Computed values

formula  space group  method  remark  result
Sr₃LaSe₄  Cmmm, orthorhombic  r2SCAN+rVV10  -  elastic stiffness constant C44 22.7 GPa; elastic stiffness constant C55 58.3 GPa; elastic stiffness constant C66 22.9 GPa
GaN/Sc₀.₇Nb₀.₃O₁.₈ interface  -  r²SCAN  a learned potential made the glass  density of the dielectric 3.78 g/cm3; electronic dielectric constant of the gate insulator 3.98
SrAgSb₂  P4/nmm, tetragonal  r2SCAN+rVV10  -  EFG Vzz (Sr) 1.16 ×10²¹ V/m²; asymmetry parameter of the electric field gradient at Sr 0.00; magnitude of the Sr quadrupole coupling constant 8.53 MHz; max. NQR freq. (Sr) 1.42 MHz; EFG Vzz (Ag) 0.91 ×10²¹ V/m²; asymmetry parameter of the electric field gradient at Ag 0.00
BaCaPb  P4/nmm  r²SCAN  -  mean atomic volume 39.8 A^3/atom